First-principles data

PET-OMat-S (machine-learned potential) predicts that Cu3Au-type PtNi3 (remark: without LO-TO splitting) has a top optical phonon of 255 cm⁻¹.
DFT (PBEsol) predicts that Cu2ZnSiSe2Te2 (space group Fmm2) (+2% [001] uniaxial strain, lateral dimensions fixed) (remark: doubtful: differences from other cells or methods may come from unequal k-meshes, smearings or other settings; without LO-TO splitting) has a top optical phonon of 360 cm⁻¹.
r2SCAN meta-GGA gives Cr4Se3S3 (space group R3) (remark: without LO-TO splitting) a top optical phonon of 341 cm⁻¹.
PET-OMAD-S (machine-learned potential) gives GaCu3 (space group Pm-3m) (remark: without LO-TO splitting) a top optical phonon of 224 cm⁻¹.
r2SCAN+U predicts that the indium vanadium fluoride InVF4 (space group C2/c) (remark: without LO-TO splitting) has a top optical phonon of 587 cm⁻¹.
DFT (PBEsol) gives YZnGa (space group P63mc) (at 4 GPa) (remark: without LO-TO splitting) a top optical phonon of 235 cm⁻¹.
DFT (PBEsol) gives hcp Co (space group P63/mmc) (remark: without LO-TO splitting) a top optical phonon of 266 cm⁻¹.
DFT (PBEsol) predicts that Cd3SSeTe (space group P3m1) (remark: without LO-TO splitting) has a top optical phonon of 267 cm⁻¹.
DFT (PBEsol) predicts that the hafnium palladium silver silicide HfPdAgSi2 (space group I-4m2) (remark: without LO-TO splitting) has a top optical phonon of 553 cm⁻¹.
B3LYP predicts that Ga4AsPSb2 (space group I-4) (+1.5% uniaxial strain along [100]) (remark: without LO-TO splitting) has a top optical phonon of 318 cm⁻¹.
PET-OMAD-S (machine-learned potential) gives CuCdGaS3 (space group Cm) (+3% biaxial strain in the (001) plane) (remark: without LO-TO splitting) a top optical phonon of 355 cm⁻¹.
r2SCAN+U predicts that schafarzikite-type NiSb2O4 (remark: without LO-TO splitting) has a top optical phonon of 740 cm⁻¹.
r2SCAN meta-GGA gives YCo2SiSb (space group I4mm) (remark: without LO-TO splitting) a top optical phonon of 386 cm⁻¹.
HSE06 hybrid DFT gives the Ca-Pd-Cu compound Ca2Pd3Cu (space group R-3m) (remark: without LO-TO splitting) a top optical phonon of 234 cm⁻¹.
HSE06 hybrid DFT predicts that defect chalcopyrite MgGa2Se4 (remark: without LO-TO splitting) has a top optical phonon of 284 cm⁻¹.
PET-OMAD-S (machine-learned potential) gives In6GaP4As3 (space group R3m) (remark: without LO-TO splitting) a top optical phonon of 325 cm⁻¹.
rVV10 predicts that Bi2OS2 (space group P4/nmm) (remark: without LO-TO splitting) has a top optical phonon of 446 cm⁻¹.
PET-MAD-S 1.6 (machine-learned potential) gives the Au-Ag-In-Sn compound AuAgIn3Sn (space group Pmm2) (at 3 gigapascals) (remark: without LO-TO splitting) a top optical phonon of 158 cm⁻¹.
r2SCAN meta-GGA gives the magnesium nickel oxide Mg3NiO4 (space group Pm-3m) (remark: without LO-TO splitting) a top optical phonon of 539 cm⁻¹.
r2SCAN meta-GGA gives CdHfN2 (space group R-3m) (+0.8% biaxial strain in the (0001) plane) (remark: without LO-TO splitting) a top optical phonon of 605 cm⁻¹.
MACE-MPA-0 (machine-learned potential) gives NiSbO2 (space group C2221) (+1% uniaxial strain parallel to [100]) (remark: doubtful: it relaxed to a cell whose proportions differ from the given one's by over 8%; without LO-TO splitting) a top optical phonon of 518 cm⁻¹.
rVV10 gives C4H6N4O4 (space group R-3) (at 4 gigapascals) (remark: without LO-TO splitting) a top optical phonon of 3410 cm⁻¹.
r2SCAN+rVV10 gives CaCl2 (space group P42/mnm) (remark: has imaginary modes; without LO-TO splitting) a top optical phonon of 259 cm⁻¹.
DFT (PBEsol) predicts that GaB2NAs2 (space group P3m1) (at 3 gigapascals) (remark: without LO-TO splitting) has a top optical phonon of 923 cm⁻¹.